BEEF-vdW predicts that As2 Hf1 Mg1 (R-3m, no. 166) has a cell volume (hexagonal axes, 12 atoms) of 250.5 Å³.
PBEsol gives Hg1 Mg2 S1 Te3 Zn1 (Pmm2, no. 25) a unit cell volume of 234.5 Å³ and a number of formula units Z of 1.
HSE06 predicts that Zn2TiO4 (dizinc titanate) (P-3m1, no. 164) has a conventional cell volume (Z = 2) of 161.6 Å³ and a volume per atom of 11.54 Å³.
r2SCAN gives Al4 Fe1 Mn4 Ni4 Ru3 (P-43m, no. 215) a unit cell volume of 198.6 Å³ and a number of atoms in the cell of 16.
PBE+D3 gives α-sodium vanadium trioxide a unit cell volume of 557.6 Å³ and a number of atoms in the cell of 40.
r²SCAN+SOC gives Al1 V3 (Pm-3n, no. 223) a unit cell volume of 109.3 Å³ and a number of formula units Z of 2.
r²SCAN+rVV10 gives Cu1 K1 S1 (Pnma, no. 62) a conventional cell volume (12 atoms) of 343.1 Å³ and a volume per atom of 28.59 Å³.
PET-OMAD-S (machine-learned potential) gives B6 Mg2 Y1 (R-3m, no. 166) a volume of the unit cell (hexagonal axes) of 281.0 Å³, a number of atoms in the cell of 27 and a volume per atom of 10.41 Å³.